Within r2SCAN, brannerite-type zinc metavanadate (C2/m, monoclinic) is found to have a total spin moment per formula unit of 0.00 μB.
Li2ZnSiS4 (Pmn21) was studied in r2SCAN, where its magnetic moment equals 0.00 μB/formula unit.
Within PBE0, BaSr7Ac8Ga8Ti8O48 (F-43m, cubic) is found to have a total spin moment per formula unit of 0.00 μB.
Ba3Bi4O12 (Im-3m) was studied in PBEsol, where its magnetic moment equals 0.00 μB/formula unit.
Within HSE06, Ti2ZrMoSe8 (C2/m, monoclinic) (remark: another spin order may be lower) is found to have a net magnetic moment per formula unit of 2.13 μB.
Sr3Ge2O7 (I4/mmm, tetragonal) was studied in r2SCAN, where its total magnetic moment equals 0.00 μB/formula unit.
PaIr3B2 (P6/mmm, hexagonal) was studied in LDA, where its net magnetic moment equals 0.00 μB per formula unit.
Within r²SCANh, Hf15Ti7WMoO48 (Cmm2, orthorhombic) (remark: the magnetic order is undecided) is found to have a total spin moment of 2.00 μB per formula unit.